Simulation summary

crystal  space group  system  theory  result
film of tetragonal BaTiO3(100) on trigonal CaZn2P2(10-11)  -  -  r2SCAN+rVV10  shortest nearest-neighbour distance across the interface 2.16 Å
Cs2AuF4  P4/mmm  -  r2SCAN  largest spin magnetic moment in an atom-centered sphere 0.55 μ_B
BaNiCuGe2  I-4m2  -  r2SCAN  ε2^inter(0.5 eV) 12; ε2^inter(0.75 eV) 16; ε2^inter(1 eV) 20; ε2^inter(1.25 eV) 26; ε2^inter(1.5 eV) 23; ε2^inter(2 eV) 10
InGaZnO4  R3m  biaxially strained by +1.5% in the (11-20) plane  PET-OMat-S (machine-learned potential)  energy relative to the unstrained structure 3.854 meV/atom; average in-plane stress (σxx + σyy)/2 (tensile > 0) 3.400 GPa
YPd3B  P4mm  -  r2SCAN  mean net atomic charge of Y from Bader analysis 1.84 e; mean net atomic charge of Pd from Bader analysis -0.62 e; mean net atomic charge of B from Bader analysis 0.02 e
Cu4As  I4/m  -  r2SCAN  density of electronic states at εF 0.30 per eV per atom
Mn2Pd3In  Cmmm  -  r2SCAN  average volume of manganese atoms by Bader partitioning 11.8 Å³; average volume of palladium atoms by Bader partitioning 18.2 Å³; average volume of indium atoms by Bader partitioning 15.9 Å³
Cs2SiF6  Fm-3m  -  HSE06  calculated minimum direct band gap 9.092 eV
Sc2CuSe  P2_1/m  -  BEEF-vdW  density of electronic states g(E) within roughly 0.4 eV on either side of the Fermi level 0.766 states/eV per atom
LaZnPO  P4/nmm  -  AMSET (on r2SCAN's bands)  electron drift mobility in the PV cell 120.2 cm²/(V s); hole mobility in the cell 33.7 cm²/(V s)
Rb2SeBr2Cl4  I4/mmm  -  r2SCAN+rVV10  energy above hull (E_hull) 4 meV/atom; E_coh 2.68 eV/atom; crystal density 3.54 g/cm^3
Ca2As  I4/mmm  (101) surface, ending in Ca over Ca and As and, on the other side, ending in Ca over As  r2SCAN+rVV10  γ_avg 0.74 J/m2; directionally averaged mean tensile surface stress f 0.8 N/m
NaCaMgFeSi4O12  C2  -  r2SCAN+U  absolute value of eQV_zz/h at the calcium nucleus 4.65 MHz; highest zero-field quadrupole resonance frequency of the Ca nuclei 0.964 MHz; Mg-site Vzz 0.24 ×10²¹ V/m²; electric field gradient asymmetry η at the magnesium nucleus 0.55; absolute value of eQV_zz/h at the magnesium nucleus 1.16 MHz; highest zero-field quadrupole resonance frequency of the Mg nuclei 0.330 MHz
MgGeAs2  I-42d  -  HSE06 with spin–orbit coupling  Seebeck coefficient α at 900 K without doping -405 uV/K
Hf3ZrO8  P-43m  -  HSE06  calculated minimum direct band gap 6.041 eV
MgCd2S3  Imm2  vanadium on the Mg site  r2SCAN with HSE06 band edges  free-to-bound emission linewidth at 300 K (hole capture in charge state 0) 0.41 eV